Calculated properties

With PBEsol+DMFT, we obtain for the (101̄0) surface of Y₃RhAl₃Sn₂ [P6̄2m] (6.2 Å thick film) a linear specific heat coefficient γ of 15.534 mJ/(mol K²).

With PBEsol+DMFT, we obtain for LuNiAl2 [Cmcm] a linear specific heat coefficient γ of 4.064 mJ/(mol K²).

Calculations on VWSe₂Te₂ [P6̄m2] with PBEsol+DMFT yield a linear specific heat coefficient γ of 20.958 mJ/(mol K²).

Calculations on the (100) surface of RhPt₂Zn [I4/mmm] (7.7 Å thick film) with PBEsol+DMFT yield a linear specific heat coefficient γ of 11.820 mJ/(mol K²).

Calculations on HfNb₂O₄ [I4₁/amd] (same cell size and shape as HfV₂O₄) with PBEsol+DMFT yield a linear specific heat coefficient γ of 5.439 mJ/(mol K²).

Calculations on B2 CoZr [Pm3̄m] with PBEsol+DMFT (remark: not the ground state) yield a linear specific heat coefficient γ of 9.878 mJ/(mol K²).

Calculations on Pt₂Ni₅ [C2/m] with PBEsol+DMFT yield a linear specific heat coefficient γ of 73.92 mJ/(mol K²).

Calculations on Co₂Ag [P3̄m1] with PBEsol+DMFT yield a linear specific heat coefficient γ of 47.79 mJ/(mol K²).

Calculations on the (100) surface of VW [Cmmm] (4.6 Å film) with PBEsol+DMFT yield a linear specific heat coefficient γ of 10.334 mJ/(mol K²).

With PBEsol+DMFT, we obtain for the (110) surface of Ni₃InAl₂ [P4/mmm] (4.1 Å thick film) a linear specific heat coefficient γ of 14.988 mJ/(mol K²).

Calculations on ZrNi₄Au [F4̄3m] with PBEsol+DMFT yield a linear specific heat coefficient γ of 13.932 mJ/(mol K²).

Calculations on Pd₅Ge [C2/m] with PBEsol+DMFT yield a linear specific heat coefficient γ of 6.036 mJ/(mol K²).

With PBEsol+DMFT, we obtain for Fe₂AlSi [Fm3̄m] a linear specific heat coefficient γ of 11.496 mJ/(mol K²).

Calculations on CoSb₃Se₃S₅ [Cm] with PBEsol+DMFT yield a linear specific heat coefficient γ of 15.19 mJ/(mol K²).

Calculations on TiSn₃SSe₇ [Pm] with PBEsol+DMFT yield a linear specific heat coefficient γ of 6.19 mJ/(mol K²).

With PBEsol+DMFT, we obtain for TiNbAlC [P3̄m1] a linear specific heat coefficient γ of 2.892 mJ/(mol K²).